Calculated properties

We ran Boltzmann equation in PBEsol on coloradoite (HgTe) (temperature: 300) and found that its mean relative phonon linewidth at 300 K (BTE, PBEsol) is 3.89 % and its coherence fraction κC/κL at 300 K (PBEsol, BTE) is 3.45 %.